Computed values

* RbNaMgBr2Cl2 [P21/c]: DD-r2SCANH with spin-orbit coupling energy by which the lowest direct gap exceeds the band gap with the DD-r2SCANH functional 0.00 eV
* tetragonal Zn2GeSiAs4 [No. 82]: DD-r2SCANH with spin-orbit coupling energy by which the lowest direct gap exceeds the band gap with the DD-r2SCANH functional 0.11 eV
* RbK2ScV2O8 [P-3m1]: DD-r2SCANH with spin-orbit coupling energy by which the lowest direct gap exceeds the band gap with the DD-r2SCANH functional 0.09 eV
* Tl3VO4 [Imm2]: DD-r2SCANH with spin-orbit coupling energy by which the lowest direct gap exceeds the band gap with the DD-r2SCANH functional 0.25 eV
* MgTiF6 [R-3]: DD-r2SCANH energy by which the lowest direct gap exceeds the band gap with the DD-r2SCANH functional 0.00 eV
* orthorhombic ErYAl2O6 [No. 26]: DD-r2SCANH (remark: 4f levels left out) energy by which the lowest direct gap exceeds the band gap with the DD-r2SCANH functional 0.06 eV
* In2Te2S [Imm2]: DD-r2SCANH with spin-orbit coupling energy by which the lowest direct gap exceeds the band gap with the DD-r2SCANH functional 0.00 eV
* rhombohedral AgTaWO6 [No. 146]: DD-r2SCANH with spin-orbit coupling energy by which the lowest direct gap exceeds the band gap with the DD-r2SCANH functional 0.14 eV